{"compound": "solid solution of 25 mol% MoS2 in WS2, Ta-doped at a level of 10^20.5 cm⁻³, after growth at 1100 °C with anion share 0.92", "method": "VASP (PBEsol with hybrid band edges)", "log10 of the holes per cm³": 19.76, "acceptor level [eV]": 0.200, "supersaturation [eV]": -0.0241}
{"compound": "RbAg3Se2", "space_group": "C2/m", "method": "r²SCAN", "calculated band gap [eV]": 0.37}